Simulation summary

[mBEEF] MnCu₂TeO₆ (R3, no. 146): total moment μ_tot = 3.0 μB per formula unit
[DFT (r2SCAN)] ZrTiFe₄ (F4̄3m, no. 216): total moment μ_tot = 6.90 μB per formula unit
[DFT (r2SCAN)] Sr₃Ge₄O₅Se₆ (Cm, no. 8): total moment μ_tot = 0.00 μB per formula unit
[r2SCAN+rVV10] Hg₂Se (P3̄m1, no. 164): total moment μ_tot = 0.00 μB per formula unit
[DFT (r2SCAN)] LiTiPtIn (F-43m): total moment μ_tot = 0.00 μB per formula unit
[DFT (PBEsol)] Ir₂PtAl₂Co (I4/mmm, no. 139) (remark: another spin order may be lower): total moment μ_tot = 2.43 μB per formula unit
[DFT (r2SCAN)] BeSO₄ (I4̄3d, no. 220): total moment μ_tot = 0.00 μB per formula unit
[DFT (r2SCAN)] TiVRuSn (F4̄3m, no. 216): total moment μ_tot = 2.99 μB per formula unit
[DFT (r2SCAN)] KCoS2 (I-4m2): total moment μ_tot = 0.00 μB per formula unit
[r2SCAN+rVV10] Hf5CrN6 (C2/m) (remark: not the ground state): total moment μ_tot = 2.69 μB per formula unit
[DFT (PBEsol)] Co₂NiCu₃Sn₂ (Pm, no. 6) (remark: another spin order may be lower): total moment μ_tot = 1.8 μB per formula unit
[r2SCAN+rVV10] NaLi₂InP₂ (I4̄2d, no. 122): total moment μ_tot = 0.00 μB per formula unit
[DFT (r2SCAN)] FePd₇ (I4/mmm, no. 139): total moment μ_tot = 5.77 μB per formula unit
[DFT (r2SCAN)] AgCuS (Cmcm, no. 63): total moment μ_tot = 0.00 μB per formula unit
[DFT (r2SCAN)] PdAsP (Pbcn, no. 60): total moment μ_tot = 0.00 μB per formula unit
[DFT (r2SCAN)] CoB (Cmcm) (remark: the magnetic order is undecided): total moment μ_tot = 0.00 μB per formula unit